Simulation summary

Q: What does r2SCAN+U give for Fe$_2$PaWO$_8$ (iron protactinium tungsten oxide) [I$\bar{4}$m2, no. 119]?
A: The EFG tensor eigenvalue V$_{zz}$ for W is 19.5 ×10²¹ V/m² and the quadrupole asymmetry parameter for tungsten is 0.04.

Q: What does r2SCAN give for Na3Ca4(PO4)3(TeO3) [P63]?
A: The EFG tensor eigenvalue V$_{zz}$ for Te is -46.7 ×10²¹ V/m² and the quadrupole asymmetry parameter for tellurium is 0.00.

Q: What does r2SCAN give for Cd$_2$OSe [I$\bar{4}$2d, no. 122]?
A: The EFG tensor eigenvalue V$_{zz}$ for Cd is -7.09 ×10²¹ V/m², the quadrupole asymmetry parameter for cadmium is 0.56, the EFG tensor eigenvalue V$_{zz}$ for O is 2.12 ×10²¹ V/m², the quadrupole asymmetry parameter for oxygen is 0.00, the absolute value of eQV_zz/h at the oxygen nucleus is 1.31 MHz and the highest nuclear quadrupole resonance frequency of oxygen is 0.393 MHz.

Q: What does r2SCAN+rVV10 give for Rb6ScSe4 [P63mc]?
A: The EFG tensor eigenvalue V$_{zz}$ for Sc is -0.11 ×10²¹ V/m², the quadrupole asymmetry parameter for scandium is 0.00, the absolute value of eQV_zz/h at the scandium nucleus is 0.593 MHz and the highest nuclear quadrupole resonance frequency of scandium is 0.127 MHz.

Q: What does r2SCAN give for intermetallic YMg$_6$Al [Amm2, no. 38]?
A: The EFG tensor eigenvalue V$_{zz}$ for Y is 6.14 ×10²¹ V/m², the quadrupole asymmetry parameter for yttrium is 0.50, the EFG tensor eigenvalue V$_{zz}$ for Al is -3.10 ×10²¹ V/m², the quadrupole asymmetry parameter for aluminum is 0.34, the absolute value of eQV_zz/h at the aluminum nucleus is 11.0 MHz and the highest nuclear quadrupole resonance frequency of aluminum is 3.23 MHz.

Q: What does r2SCAN+rVV10 give for KNaPaI$_6$ (potassium sodium protactinium iodide) [P$\bar{3}$1c, no. 163]?
A: The EFG tensor eigenvalue V$_{zz}$ for K is 0.046 ×10²¹ V/m², the quadrupole asymmetry parameter for potassium is 0.00, the absolute value of eQV_zz/h at the potassium nucleus is 0.067 MHz, the highest nuclear quadrupole resonance frequency of potassium is 0.034 MHz, the EFG tensor eigenvalue V$_{zz}$ for Na is 0.021 ×10²¹ V/m² and the quadrupole asymmetry parameter for sodium is 0.00.

Q: What does r2SCAN give for intermetallic FeRh$_4$Ga$_5$ [P4/mmm, no. 123]?
A: The EFG tensor eigenvalue V$_{zz}$ for Fe is -2.09 ×10²¹ V/m² and the quadrupole asymmetry parameter for iron is 0.94.

Q: What does r2SCAN+U give for tetragonal CrSrO$_3$ [P4/mmm, no. 123]?
A: The EFG tensor eigenvalue V$_{zz}$ for Sr is -2.26 ×10²¹ V/m², the quadrupole asymmetry parameter for strontium is 0.00, the absolute value of eQV_zz/h at the strontium nucleus is 16.6 MHz, the highest nuclear quadrupole resonance frequency of strontium is 2.77 MHz, the EFG tensor eigenvalue V$_{zz}$ for Cr is -6.48 ×10²¹ V/m² and the quadrupole asymmetry parameter for chromium is 0.01.

Task: estimate the r2SCAN result for Y3Ir8Cu [R3m].
Answer: EFG tensor eigenvalue V$_{zz}$ for Cu -0.24 ×10²¹ V/m², quadrupole asymmetry parameter for copper 0.00, absolute value of eQV_zz/h at the copper nucleus 1.25 MHz and highest nuclear quadrupole resonance frequency of copper 0.627 MHz

Q: What does r2SCAN give for Sc$_2$CoRu$_5$B$_2$ (scandium cobalt ruthenium boride) [P4/mbm, no. 127]?
A: The EFG tensor eigenvalue V$_{zz}$ for Sc is 2.30 ×10²¹ V/m², the quadrupole asymmetry parameter for scandium is 0.94, the absolute value of eQV_zz/h at the scandium nucleus is 12.2 MHz, the highest nuclear quadrupole resonance frequency of scandium is 2.37 MHz, the EFG tensor eigenvalue V$_{zz}$ for Co is 0.83 ×10²¹ V/m² and the quadrupole asymmetry parameter for cobalt is 0.00.

Task: estimate the r2SCAN+rVV10 result for PbAm3I8 [P3m1].
Answer: EFG tensor eigenvalue V$_{zz}$ for Pb 1.60 ×10²¹ V/m² and quadrupole asymmetry parameter for lead 0.00

Q: What does r2SCAN+rVV10 give for C$_3$H$_5$N$_3$O$_4$S [P$\bar{1}$, no. 2]?
A: The EFG tensor eigenvalue V$_{zz}$ for S is 7.88 ×10²¹ V/m², the quadrupole asymmetry parameter for sulfur is 0.36, the absolute value of eQV_zz/h at the sulfur nucleus is 13.2 MHz and the highest nuclear quadrupole resonance frequency of sulfur is 6.75 MHz.

Q: What does r2SCAN give for intermetallic La$_2$Ni$_4$Cu$_5$ [Fmmm, no. 69]?
A: The EFG tensor eigenvalue V$_{zz}$ for La is -9.17 ×10²¹ V/m², the quadrupole asymmetry parameter for lanthanum is 0.48, the absolute value of eQV_zz/h at the lanthanum nucleus is 45.7 MHz, the highest nuclear quadrupole resonance frequency of lanthanum is 9.55 MHz, the EFG tensor eigenvalue V$_{zz}$ for Ni is -2.45 ×10²¹ V/m² and the quadrupole asymmetry parameter for nickel is 0.84.

Q: What does r2SCAN give for BaCu$_5$P$_3$ (barium copper phosphide) [Cmcm, no. 63]?
A: The EFG tensor eigenvalue V$_{zz}$ for Ba is 3.75 ×10²¹ V/m², the quadrupole asymmetry parameter for barium is 0.43, the absolute value of eQV_zz/h at the barium nucleus is 21.4 MHz and the highest nuclear quadrupole resonance frequency of barium is 11.0 MHz.

Task: estimate the r2SCAN result for SrZnAsO [P-3m1].
Answer: EFG tensor eigenvalue V$_{zz}$ for Sr 4.29 ×10²¹ V/m², quadrupole asymmetry parameter for strontium 0.00, absolute value of eQV_zz/h at the strontium nucleus 31.7 MHz, highest nuclear quadrupole resonance frequency of strontium 5.28 MHz, EFG tensor eigenvalue V$_{zz}$ for Zn 3.06 ×10²¹ V/m² and quadrupole asymmetry parameter for zinc 0.00

Q: What does r2SCAN give for AgBiC$_2$O$_6$ [C2/c, no. 15]?
A: The EFG tensor eigenvalue V$_{zz}$ for C is 3.78 ×10²¹ V/m² and the quadrupole asymmetry parameter for carbon is 0.32.

Q: What does r2SCAN give for Cd$_2$RhF$_8$ (cadmium rhodium fluoride) [C2/m, no. 12]?
A: The EFG tensor eigenvalue V$_{zz}$ for Cd is 6.10 ×10²¹ V/m², the quadrupole asymmetry parameter for cadmium is 0.49, the EFG tensor eigenvalue V$_{zz}$ for Rh is -21.1 ×10²¹ V/m² and the quadrupole asymmetry parameter for rhodium is 0.42.

Q: What does r2SCAN+rVV10 give for NaAgSrBr$_4$ (sodium silver strontium bromide) [Imma, no. 74]?
A: The EFG tensor eigenvalue V$_{zz}$ for Na is 0.25 ×10²¹ V/m², the quadrupole asymmetry parameter for sodium is 0.36, the absolute value of eQV_zz/h at the sodium nucleus is 0.640 MHz, the highest nuclear quadrupole resonance frequency of sodium is 0.327 MHz, the EFG tensor eigenvalue V$_{zz}$ for Ag is -5.40 ×10²¹ V/m² and the quadrupole asymmetry parameter for silver is 0.28.

Q: What does r2SCAN give for intermetallic HfTiZnGa [I$\bar{4}$m2, no. 119]?
A: The EFG tensor eigenvalue V$_{zz}$ for Ga is -5.62 ×10²¹ V/m², the quadrupole asymmetry parameter for gallium is 0.03, the absolute value of eQV_zz/h at the gallium nucleus is 23.2 MHz and the highest nuclear quadrupole resonance frequency of gallium is 11.6 MHz.

Q: What does r2SCAN+rVV10 give for Er$_2$OBr$_3$ [C2/m, no. 12]?
A: The EFG tensor eigenvalue V$_{zz}$ for O is -1.48 ×10²¹ V/m², the quadrupole asymmetry parameter for oxygen is 0.53, the absolute value of eQV_zz/h at the oxygen nucleus is 0.916 MHz and the highest nuclear quadrupole resonance frequency of oxygen is 0.262 MHz.

Q: What does r2SCAN+rVV10 give for Rb$_5$GaBr$_6$ (rubidium gallium bromide) [C2/m, no. 12]?
A: The EFG tensor eigenvalue V$_{zz}$ for Ga is -0.09 ×10²¹ V/m², the quadrupole asymmetry parameter for gallium is 0.25, the absolute value of eQV_zz/h at the gallium nucleus is 0.373 MHz and the highest nuclear quadrupole resonance frequency of gallium is 0.189 MHz.

Task: estimate the r2SCAN result for intermetallic BaCuAl [Pnma, no. 62].
Answer: EFG tensor eigenvalue V$_{zz}$ for Ba -4.94 ×10²¹ V/m², quadrupole asymmetry parameter for barium 0.17, absolute value of eQV_zz/h at the barium nucleus 28.2 MHz, highest nuclear quadrupole resonance frequency of barium 14.2 MHz, EFG tensor eigenvalue V$_{zz}$ for Cu -3.59 ×10²¹ V/m² and quadrupole asymmetry parameter for copper 0.98

Task: estimate the r2SCAN+U result for Tl2Mn3O8 [C2/m].
Answer: EFG tensor eigenvalue V$_{zz}$ for Tl -16.0 ×10²¹ V/m² and quadrupole asymmetry parameter for thallium 0.46

Task: estimate the r2SCAN result for TiVP (titanium vanadium phosphide) [Pnma, no. 62].
Answer: EFG tensor eigenvalue V$_{zz}$ for Ti -1.14 ×10²¹ V/m², quadrupole asymmetry parameter for titanium 0.82, absolute value of eQV_zz/h at the titanium nucleus 6.83 MHz, highest nuclear quadrupole resonance frequency of titanium 1.36 MHz, EFG tensor eigenvalue V$_{zz}$ for V -2.96 ×10²¹ V/m² and quadrupole asymmetry parameter for vanadium 0.01

Q: What does r2SCAN+rVV10 give for Cs2SiBr6 [Fm-3m]?
A: The EFG tensor eigenvalue V$_{zz}$ for Cs is 0.00 ×10²¹ V/m², the EFG tensor eigenvalue V$_{zz}$ for Si is 0.00 ×10²¹ V/m², the EFG tensor eigenvalue V$_{zz}$ for Br is 41.9 ×10²¹ V/m², the quadrupole asymmetry parameter for bromine is 0.00, the absolute value of eQV_zz/h at the bromine nucleus is 312 MHz and the highest nuclear quadrupole resonance frequency of bromine is 156 MHz.

Q: What does r2SCAN+rVV10 give for LiGaHfCl6 [P-31c]?
A: The EFG tensor eigenvalue V$_{zz}$ for Cl is 6.38 ×10²¹ V/m², the quadrupole asymmetry parameter for chlorine is 0.50, the absolute value of eQV_zz/h at the chlorine nucleus is 12.6 MHz and the highest nuclear quadrupole resonance frequency of chlorine is 6.55 MHz.

Task: estimate the r2SCAN+rVV10 result for C4H9N4Sb [P-1].
Answer: EFG tensor eigenvalue V$_{zz}$ for Sb -44.7 ×10²¹ V/m², quadrupole asymmetry parameter for antimony 0.28, absolute value of eQV_zz/h at the antimony nucleus 587 MHz and highest nuclear quadrupole resonance frequency of antimony 173 MHz

Task: estimate the r2SCAN result for Sr2Ge [P63/mmc].
Answer: EFG tensor eigenvalue V$_{zz}$ for Ge 4.39 ×10²¹ V/m², quadrupole asymmetry parameter for germanium 0.00, absolute value of eQV_zz/h at the germanium nucleus 20.8 MHz and highest nuclear quadrupole resonance frequency of germanium 3.47 MHz

Task: estimate the r2SCAN+U result for Sr2MnTaO6 [P21/c].
Answer: EFG tensor eigenvalue V$_{zz}$ for Sr -3.02 ×10²¹ V/m², quadrupole asymmetry parameter for strontium 0.70, absolute value of eQV_zz/h at the strontium nucleus 22.3 MHz, highest nuclear quadrupole resonance frequency of strontium 3.57 MHz, EFG tensor eigenvalue V$_{zz}$ for Mn -3.62 ×10²¹ V/m² and quadrupole asymmetry parameter for manganese 0.09

Q: What does r2SCAN give for intermetallic MgRh$_4$CuGa$_2$ [P4/mmm, no. 123]?
A: The EFG tensor eigenvalue V$_{zz}$ for Mg is -0.09 ×10²¹ V/m², the quadrupole asymmetry parameter for magnesium is 0.00, the absolute value of eQV_zz/h at the magnesium nucleus is 0.421 MHz, the highest nuclear quadrupole resonance frequency of magnesium is 0.126 MHz, the EFG tensor eigenvalue V$_{zz}$ for Rh is -0.66 ×10²¹ V/m² and the quadrupole asymmetry parameter for rhodium is 0.72.

Q: What does r2SCAN give for intermetallic CaMg$_5$Ga$_2$ [Immm, no. 71]?
A: The EFG tensor eigenvalue V$_{zz}$ for Ca is 2.51 ×10²¹ V/m², the quadrupole asymmetry parameter for calcium is 0.28, the absolute value of eQV_zz/h at the calcium nucleus is 2.47 MHz, the highest nuclear quadrupole resonance frequency of calcium is 0.526 MHz, the EFG tensor eigenvalue V$_{zz}$ for Ga is 2.14 ×10²¹ V/m² and the quadrupole asymmetry parameter for gallium is 0.44.

Q: What does r2SCAN give for CuScS$_2$ (copper scandium sulfide) [P2/m, no. 10]?
A: The EFG tensor eigenvalue V$_{zz}$ for Cu is 1.26 ×10²¹ V/m², the quadrupole asymmetry parameter for copper is 0.37, the absolute value of eQV_zz/h at the copper nucleus is 6.70 MHz and the highest nuclear quadrupole resonance frequency of copper is 3.43 MHz.